Compound, Symmetry, Case, Theory, Remark, Result, measured
intermetallic La2IrZn3, Cm, -, DFT (r2SCAN), -, interband contribution to ε_2 at 3 eV 14; interband contribution to ε_2 at 5 eV 7.4, -
Nb2PS10, P21212, "(021) surface, ending in P over S, S and 8 S", r²SCAN+rVV10, -, theoretical surface electronic gap 0.00 eV, -
scandium telluride Sc2Te3, Fddd, -, HSE06 + SOC, -, σ/τ at zero doping and T = 300 K 0.014 ×10¹⁸ per Ω m s; σ/τ at zero doping and T = 600 K 0.48 ×10¹⁸ per Ω m s; σ/τ at zero doping and T = 900 K 1.9 ×10¹⁸ per Ω m s, -
Si3N4 (10-10) [P31c] on Si3Ge (112) [P-4m2] [diamond structure (110)], -, -, r²SCAN+rVV10 with HSE06 band edges, -, VBO (Si3N4 − Si3Ge) -1.71 eV; CBO (Si3N4 − Si3Ge) 3.61 eV, -
AlAs/Al0.0625Ga0.9375As0.8125Sb0.1875 on GaAs0.75Sb0.25(001), -, -, HSE06 + SOC, -, CBO (Al0.0625Ga0.9375As0.8125Sb0.1875 − AlAs) -0.205 eV; VBO (AlAs − Al0.0625Ga0.9375As0.8125Sb0.1875) -0.695 eV; theoretical E_g(AlAs) 1.832 eV; theoretical E_g(Al0.0625Ga0.9375As0.8125Sb0.1875) 0.933 eV, -
magnesium zinc selenide Mg3ZnSe4, I-42m, -, r²SCAN+rVV10, -, mass density 3.75 g/cm3; decomposition energy ΔE_d (compound minus competing phases) 29 meV per atom; cohesive energy E_c 3.53 eV atom⁻¹, -
intermetallic HfPt9Sn2, P4/mmm, -, DFT (r2SCAN), -, λ_dip (reflectance) 700 nm; reflectance at the dip minimum 54 %, -
gold indium antimonide Au14InSb, Amm2, -, DFT (r2SCAN), -, average Bader volume per Au atom 18.5 Å3; average Bader volume per In atom 15.6 Å3; average Bader volume per Sb atom 19.1 Å3, -
FeC3O3Se, P-1, -, r²SCAN+rVV10, -, mean net atomic charge of Fe from Bader analysis 0.73 e; mean net atomic charge of C from Bader analysis 0.99 e; mean net atomic charge of O from Bader analysis -1.19 e; mean net atomic charge of Se from Bader analysis -0.14 e, -
BaSrInNbO6, F-43m, -, DFT (r2SCAN), has imaginary modes, most negative phonon frequency -123 1/cm; maximum phonon frequency 826 1/cm, -
intermetallic AgPt, P4/nmm, in the unit cell of RuPt, SOGGA, -, theoretical VBM–CBM gap 0.00 eV, -
stannite Cu2CdSiTe4, I-42m, -, r²SCAN+rVV10, -, theoretical volume deformation potential of the minimum direct band gap -3.29 eV; bulk modulus 56.8 GPa, -
intermetallic ZrAuZn2, Cmcm, -, DFT (r2SCAN), -, Zr 4d orbital occupancy per atom 3.4; occupied Zr 4d band centre relative to E_F -1.86 eV; Au 5d orbital occupancy per atom 9.6; occupied Au 5d band centre relative to E_F -5.20 eV; Zn 3d orbital occupancy per atom 10; occupied Zn 3d band centre relative to E_F -7.35 eV, -
intermetallic LiCo2Ga3, P-3m1, -, DFT (r2SCAN), -, magnetic moment per atom 0.00 Bohr magnetons per atom, -
RbTmO2, R-3m, Tm vacancy, r²SCAN with HSE06 band edges, 4f levels left out, E(3-/2-) - E_VBM 2.08 eV; E_CBM - E(3-/2-) 3.07 eV, -
gold tin telluride AuSn2Te3, Immm, -, v2-sregTM, -, density of states within about 0.2 eV of the Fermi energy 0.400 states/eV per atom, -
Y8GeTe4Se3, R-3m, -, r²SCAN+rVV10, -, interband contribution to ε_2 at 0.5 eV 56; interband contribution to ε_2 at 0.75 eV 17; interband contribution to ε_2 at 1 eV 6.3; interband contribution to ε_2 at 1.25 eV 9.3; interband contribution to ε_2 at 1.5 eV 13; interband contribution to ε_2 at 2 eV 6.1, -
Sr2La2Ag2Se3S3, Cm, -, r²SCAN+D3(BJ), doubtful: it includes the strain energy of another functional's geometry, excess enthalpy over a mechanical mixture of C2/m SrLaAgSe3 and C2/m SrLaAgS3 17.27 meV per atom, -
PrTbO2Br2, P4mm, -, hybrid DFT (HSE06), 4f levels left out, theoretical direct gap E_g^dir 5.45 eV, -
intermetallic HfZr2Ru3, P4/mmm, -, DFT (r2SCAN), -, ε′(633 nm) 5.5; ε_2 at 633 nm 24, -
Sc2TeSe2, Immm, -, "a calculation of effective masses (r²SCAN on HSE06+D3's structure, without spin-orbit coupling)", -, mean hole effective mass m_h* 0.26 m_0; smallest principal effective mass of holes 0.14 m_0; largest principal effective mass of holes 0.49 m_0; hole DOS mass 0.29 m_0; energy separation between the highest and second-highest valence bands at the VBM k-point 0.19 eV; minimum energy spacing between the highest and second-highest valence bands near the band edge 0.13 eV, -
zinc tantalum oxide ZnTa2O6, C2, -, MN12-SX, -, theoretical VBM–CBM gap 5.69 eV, ZnTa2O6 (Pbcn): band gap 4.36 eV
YbRh(CO3)2, P-1, -, hybrid DFT (HSE06), -, theoretical energy gap for one spin direction 3.42 eV, -
barium strontium hafnium sulfide BaSrHfS4, Cmmm, (001)-plane biaxial strain: +1%, r²SCAN+SOC, -, "strain energy E_s 1.804 meV per atom; average in-plane normal stress (+ tensile, − compressive) 1.066 GPa", -
rubidium silver zinc bromide RbAg2Zn2Br7, R32, -, r²SCAN+rVV10, -, Br 4p orbital occupancy per atom 5.6; occupied Br 4p band center relative to the valence band maximum -1.76 eV, -
SiCH3(0001) surface, P-3, -, r²SCAN+rVV10, -, surface ionisation energy 4.14 eV, -
calcium tin oxide CaSnO3, I4/mcm, in the unit cell of SrSnO3, hybrid DFT (HSE06), -, theoretical direct band gap 3.395 eV, -
PtOF2, Pca2_1, -, r²SCAN + SOC, "The undoped crystal's own electrons and holes change the coefficient by 10 μV/K or more up to 10¹⁸ per cm³ at 600 K and up to 10²⁰ at 900 K, and the second set's often at heavier doping and lower temperature too. Those values, of which some even have their sign reversed, hang on the gap, and on giving electrons and holes the same relaxation time. r2SCAN usually makes a gap too narrow. HSE06 gives these bands a gap of 2.24 eV; The holes are so heavy that they may hop rather than move in bands, which the calculation assumes", "thermopower S (undoped, a direction, 600 K) -503 μV K⁻¹; thermopower S (undoped, a direction, 900 K) -389 μV K⁻¹; intrinsic S_bb(600 K) -652 μV K⁻¹; intrinsic S_bb(900 K) -429 μV K⁻¹; c-axis Seebeck coefficient α_c (undoped, T = 600 K) -360 μV K⁻¹; c-axis Seebeck coefficient α_c (undoped, T = 900 K) -339 μV K⁻¹", -
double perovskite Sr2YMoO6, -, -, r²SCAN+U, -, absolute difference between majority- and minority-spin VBM energies 1.85 eV; width of the fully spin-polarized energy window above the CBM 0.53 eV, -
intermetallic Nb3WFe2, P4/mmm, moments aligned ferromagnetically, DFT (LDA), -, density of states within about 0.4 eV of the Fermi energy 0.944 states/eV per atom; spin polarization near the Fermi level 25.46 %; maximum local spin moment 1.090 Bohr magnetons, -
Al2Ge2O7, C2/m, -, DFT-PBEsol, -, lowest Γ-point phonon frequency excluding acoustic modes (imaginary reported as negative) -86.61 1/cm; mean high-frequency relative permittivity 3.413; mean long-wavelength refractive index 1.847, -
copper tin tungsten sulfide Cu6SnWS8, F-43m, -, DFT (r2SCAN), -, lattice vibrational free energy at 50 K 38 meV per atom; lattice vibrational free energy at 100 K 34 meV per atom; lattice vibrational free energy at 200 K 17 meV per atom; lattice vibrational free energy at 298 K -11 meV per atom; lattice vibrational free energy at 600 K -136 meV per atom; lattice vibrational free energy at 1000 K -361 meV per atom, -